At the r²SCAN with HSE06 band edges level, N on O's site in Sc6WO12 (R-3) (site 18f at 0.02 0.18 0.88, in the growth that favours it most) (remark: further charges may be stable) shows a defect formation enthalpy with the Fermi energy at midgap of 1.96 eV.

At the r²SCAN level, the Ru-Ga-Al compound Ru3Ga2Al (Cmmm) shows a 11 component of the elastic stiffness tensor in Voigt notation of 385 GPa, a 12 component of the elastic stiffness tensor in Voigt notation of 122 GPa, a 13 component of the elastic stiffness tensor in Voigt notation of 170 GPa, a 22 component of the elastic stiffness tensor in Voigt notation of 385 GPa, a 23 component of the elastic stiffness tensor in Voigt notation of 170 GPa and a 33 component of the elastic stiffness tensor in Voigt notation of 339 GPa.

According to r²SCAN, ScZrTi2P2 (I4mm) has a magnetic moment of 0.00 μB per atom.

According to r²SCAN, NbW4Ir5 (P4/mmm) has a L* value of 80, a CIE a* of 0.00, a CIE b* of -1 and a chroma in the CIE L*a*b* colour space of 1.